Within SevenNet-0+D3(BJ) (machine-learned potential), GeHfO$_{4}$ (space group #186) is found to have a cell volume V of 305.8 Å³ and a number of atoms in the cell of 12.

the zirconium titanium nickel silicide ZrTi$_{2}$Ni$_{2}$Si$_{3}$ (space group #6) was studied in PBEsol, where its cell volume V (Z = 1) equals 114.1 Å³.

KCe2CuS5 (space group I4/mcm) was studied in r²SCAN, where its cell volume V (36 atoms) equals 802.8 Å³.

C15 TiCr$_{2}$ was studied in PBEsol, where its cell volume V equals 311.5 Å³ and its number of atoms in the cell equals 24.

WPBr (space group #187) was studied in PBE+D3(BJ), where its cell volume V (Z = 2) equals 106.7 Å³.

Within PBEsol, the magnesium beryllium zinc sulfide MgBeZn$_{2}$S$_{4}$ (space group #160) is found to have a cell volume V (hexagonal axes, Z = 3) of 449.5 Å³ and a volume per atom of 18.73 Å³.

Within PET-OMat-S (machine-learned potential), the zinc germanide Zn$_{2}$Ge (space group #227) is found to have a cell volume V of 413.3 Å³ and a number of formula units Z of 8.

Within r²SCAN, the hafnium ruthenium nitride Hf$_{2}$RuN$_{3}$ (space group #71) is found to have a cell volume V of 133.4 Å³, a number of formula units Z of 2 and a volume per atom of 11.12 Å³.

the magnesium zinc chloride MgZnCl$_{4}$ (space group #12) was studied in LDA, where its cell volume V equals 245.5 Å³ and its number of formula units Z equals 2.

Within r2SCAN+rVV10, PbHg$_{2}$SeTe$_{2}$ (space group #156) is found to have a cell volume V of 167.8 Å³ and a number of atoms in the cell of 6.

C$_{12}$H$_{12}$CuN$_{2}$O$_{6}$S (space group #15) was studied in r2SCAN+rVV10, where its cell volume V (136 atoms) equals 1307 Å³.

Ca$_{3}$CdN$_{2}$I$_{2}$ (space group #35) was studied in PET-OMat-S (machine-learned potential), where its cell volume V equals 469.7 Å³, its number of formula units Z equals 2 and its volume per atom equals 29.36 Å³.